Formula & Symmetry & Functional & Result \\
\hline
CoGaSn & F$\bar{4}$3m, no. 216 & r2SCAN & unscreened Drude plasma frequency ħω_p 6.39 eV; lowest-energy plasmon 15.43 eV; solar absorptance α$_{s}$ (opaque) 39 %; fraction of daylight transmitted by a 10-nm-thick film 26 %; average interband ε₂ between 800 and 2500 nm 17 \\
PtGeSe & P2$_{1}$3, no. 198 & r2SCAN & Bader partial charge averaged over Pt sites -0.43 e; Bader partial charge averaged over Ge sites 0.77 e; Bader partial charge averaged over Se sites -0.34 e \\